Task: estimate the GGA-PBEsol result for Ti2TaGe2 (#127).
Answer: unit cell volume (10 atoms) 156.9 Å³ and volume per atom 15.69 Å³

Task: estimate the r²SCAN result for SrDyAl3O7 (#35).
Answer: unit cell volume 618.7 Å³, number of atoms in the cell 48 and volume per atom 12.89 Å³